CaLaMg2Sn2 (P-3m1)
functional: DFT-r2SCAN
plasma energy: 3.27 eV
rms electron group velocity at E_F: 5.68 ×10⁵ m/s
ρλ: 27.4 ×10⁻¹⁶ Ω m²
smallest principal plasma frequency: 1.47 eV
plasma frequency along the direction where it is highest: 3.87 eV
ρ_0λ along the best axis: 20.1 ×10⁻¹⁶ Ω m²

Hf2FeGa (P4/mmm)
functional: DFT-r2SCAN
plasma energy: 2.88 eV
rms electron group velocity at E_F: 3.57 ×10⁵ m/s
ρλ: 22.9 ×10⁻¹⁶ Ω m²
smallest principal plasma frequency: 1.93 eV
plasma frequency along the direction where it is highest: 3.26 eV
ρ_0λ along the best axis: 18.4 ×10⁻¹⁶ Ω m²

monoclinic Ca2Mg3Ga2 (#12)
functional: DFT-r2SCAN
plasma energy: 4.34 eV
rms electron group velocity at E_F: 6.38 ×10⁵ m/s
ρλ: 17.8 ×10⁻¹⁶ Ω m²
smallest principal plasma frequency: 2.68 eV
plasma frequency along the direction where it is highest: 5.18 eV
ρ_0λ along the best axis: 14.1 ×10⁻¹⁶ Ω m²

Sr2PdPt3Zn4 (P-4m2)
functional: DFT-r2SCAN
plasma energy: 3.85 eV
rms electron group velocity at E_F: 6.07 ×10⁵ m/s
ρλ: 22.8 ×10⁻¹⁶ Ω m²
smallest principal plasma frequency: 3.02 eV
plasma frequency along the direction where it is highest: 4.20 eV
ρ_0λ along the best axis: 19.1 ×10⁻¹⁶ Ω m²

tetragonal BaPt2GeSi (#129)
functional: DFT-r2SCAN
plasma energy: 4.47 eV
rms electron group velocity at E_F: 5.69 ×10⁵ m/s
ρλ: 14.7 ×10⁻¹⁶ Ω m²
smallest principal plasma frequency: 2.53 eV
plasma frequency along the direction where it is highest: 5.17 eV
ρ_0λ along the best axis: 10.9 ×10⁻¹⁶ Ω m²

monoclinic NiCu5Zn (#8)
functional: DFT-r2SCAN
plasma energy: 7.22 eV
rms electron group velocity at E_F: 7.91 ×10⁵ m/s
ρλ: 7.62 ×10⁻¹⁶ Ω m²
smallest principal plasma frequency: 7.15 eV
plasma frequency along the direction where it is highest: 7.32 eV
ρ_0λ along the best axis: 7.28 ×10⁻¹⁶ Ω m²

monoclinic Sc3Ag2Zn4 (#12)
functional: DFT-r2SCAN
plasma energy: 4.41 eV
rms electron group velocity at E_F: 5.00 ×10⁵ m/s
ρλ: 13.5 ×10⁻¹⁶ Ω m²
smallest principal plasma frequency: 3.54 eV
plasma frequency along the direction where it is highest: 5.45 eV
ρ_0λ along the best axis: 9.36 ×10⁻¹⁶ Ω m²

monoclinic Sc4Mg3Co2 (#10)
functional: DFT-r2SCAN
plasma energy: 2.32 eV
rms electron group velocity at E_F: 2.43 ×10⁵ m/s
ρλ: 24.4 ×10⁻¹⁶ Ω m²
smallest principal plasma frequency: 1.79 eV
plasma frequency along the direction where it is highest: 2.93 eV
ρ_0λ along the best axis: 17.3 ×10⁻¹⁶ Ω m²